Calculated properties

r2SCAN meta-GGA predicts that SrPt (space group P63/mmc) has a DOS at the Fermi level of 0.31 per eV per atom.
r²SCAN+rVV10 predicts that Cu2ZrBr6 (space group R-3) has an E_exfol of 16.0 meV/Å^2, an exfoliation energy of 69 meV per atom, an ionisation energy of the monolayer of 5.88 eV and a single-layer electron affinity of 4.41 eV.
r2SCAN meta-GGA gives Cu4Ag (space group C2/m) a lattice parameter a of 4.388 angstrom, a cell parameter along the b axis of 13.63 angstrom, a lattice parameter c of 2.674 angstrom, a ρ of 9.488 g cm⁻³, a mean nearest-neighbour distance of 2.541 angstrom and an average distance from Cu to its 12 nearest neighbors of 2.606 angstrom.
r2SCAN meta-GGA predicts that Zn4Ta2O9 (space group P-1) has a single-crystal elastic constant C45 of -5.7 GPa, a single-crystal elastic constant C46 of 1.7 GPa and a single-crystal elastic constant C56 of 14.1 GPa.
r2SCAN meta-GGA gives Pb2GeSiP4 (space group I-4) a mean atomic volume of 23 Å^3/atom.
r²SCAN with HSE06 band edges gives the Cr_Cu defect in Cu3PSe3S (space group Cm) (4b site (0.02, 0.26, 0.53)) a zero-phonon transition energy for hole capture by the q = 0 defect of 0.66 eV, a lattice relaxation energy for hole capture by the 0 charge state of 0.07 eV, a peak emission energy E_em for hole capture at charge 0 (if radiative) of 0.59 eV and an emission linewidth at 300 K for hole capture by the 0 charge state of 0.15 eV.
r²SCAN+SOC predicts that free holes in barium magnesium diphosphate (BaMgP2O7) (space group P21/c) (remark: The holes are so heavy that they may hop rather than move in bands, which the calculation assumes) has a (PF/τ)_max (300 K) of 4.0 ×10¹⁰ W/(m K² s), a (PF/τ)_max (600 K) of 5.1 ×10¹⁰ W/(m K² s) and a (PF/τ)_max (900 K) of 5.4 ×10¹⁰ W/(m K² s).
r2SCAN meta-GGA gives V6PdGa (space group Pm-3) a bare intraband plasma frequency ħω_p of 2.23 eV, a lowest plasmon frequency of 17.77 eV, a Q_LSP (−ε′/ε″) at 633 nm of 0.15, a total solar absorptance of an opaque surface of 36 %, a light transmittance τ_v of a 10 nm layer of 15 % and an average imaginary part of the interband relative permittivity (800–2500 nm) of 59.